Calculations on Sc$_3$CS$_2$ (space group R$\bar{3}$m) with DFT (r2SCAN) yield a unit cell volume (hexagonal axes, 18 atoms) of 292.7 Å³. Calculations on Cs5FeO4 (space group Cmc21) with r2SCAN+rVV10 yield a unit cell volume of 1068 Å³ and a number of atoms in the cell of 40. With MACE-MPA-0 (machine-learned potential), we obtain for Ru$_5$Ni (space group P$\bar{6}$m2) a unit cell volume (6 atoms) of 80.85 Å³. With DFT (PBE), we obtain for B32 LiCd a unit cell volume (16 atoms) of 303.8 Å³. Calculations on cubic double perovskite Sr$_2$CrNbO$_6$ with rSCAN (remark: not the ground state) yield a unit cell volume of 489.8 Å³, a number of formula units Z of 4 and a volume per atom of 12.25 Å³. Calculations on In$_3$B$_5$N$_8$ (space group P3m1) with r2SCAN+D3(BJ)-ATM yield a unit cell volume of 183.0 Å³ and a number of atoms in the cell of 16. Calculations on Ti$_3$Ir$_2$Ge$_3$ (space group P$\bar{6}$2m) with DFT (r2SCAN) yield a unit cell volume of 127.0 Å³ and a number of formula units Z of 1. Calculations on SiP (space group P$\bar{3}$m1) with vdW-DF-cx yield a unit cell volume of 80.96 Å³ and a number of atoms in the cell of 4. Calculations on Cs$_4$Ca$_2$Te$_3$S (space group Cm) with PET-OMat-S (machine-learned potential) yield a unit cell volume of 966.7 Å³, a number of formula units Z of 2 and a volume per atom of 48.33 Å³. Calculations on ordered Mg$_{0.4}$Hg$_{0.2}$Zn$_{0.4}$O (space group R3m) with DFT (LDA) yield a unit cell volume (hexagonal axes) of 370.6 Å³ and a number of atoms in the cell of 30. With DFT (PBEsol), we obtain for K2Na3Br5 (space group I4/mmm) a unit cell volume (20 atoms) of 599.9 Å³. Calculations on InGaS$_2$ (space group R3m) with SevenNet-l3i5+D3(BJ) (machine-learned potential) yield a unit cell volume (hexagonal axes) of 288.0 Å³ and a number of formula units Z of 3. Calculations on Na$_3$Re$_4$O$_{12}$ (space group Im$\bar{3}$) with DFT (r2SCAN) yield a unit cell volume of 441.6 Å³ and a number of atoms in the cell of 38. Calculations on K$_2$S (space group P6$_3$/mmc) with PW91 yield a unit cell volume (Z = 2) of 177.1 Å³ and a volume per atom of 29.51 Å³. With DFT (r2SCAN), we obtain for Mg4CuS5 (space group Immm) a unit cell volume of 339.6 Å³ and a number of formula units Z of 2. Calculations on Ti$_2$MnGa$_5$ (space group P4/mmm) with DFT (PBEsol) yield a unit cell volume (Z = 1) of 114.6 Å³ and a volume per atom of 14.32 Å³. Calculations on Ba$_{24}$NiV$_7$O$_{40}$ (space group I$\bar{4}$m2) with r2SCAN+U yield a unit cell volume (Z = 2) of 2510 Å³. With r2SCAN+D3(BJ), we obtain for TaWSSe3 (space group P-3m1) a unit cell volume (Z = 2) of 247.8 Å³. With PET-OMAD-S (machine-learned potential), we obtain for Pb$_2$SnSiP$_4$ (space group I$\bar{4}$) a unit cell volume of 391.2 Å³ and a number of formula units Z of 2. With MACE-MPA-0 (machine-learned potential), we obtain for Sr$_4$Bi$_2$O (space group I4mm) (remark: doubtful) a unit cell volume of 448.3 Å³ and a number of atoms in the cell of 14. Calculations on SrCu$_2$B$_2$O$_6$ (space group I4/mcm) with WC (remark: not the ground state) yield a unit cell volume (44 atoms) of 539.0 Å³. Calculations on Y$_4$In$_2$O (space group I4/mmm) with DFT (r2SCAN) yield a unit cell volume of 352.8 Å³, a number of formula units Z of 2 and a volume per atom of 25.20 Å³. With mBEEF, we obtain for Ti$_5$Rh$_3$ (space group Im$\bar{3}$m) a unit cell volume (16 atoms) of 236.8 Å³. Calculations on L-SbOF with r2SCAN+D3 yield a unit cell volume (Z = 4) of 195.6 Å³.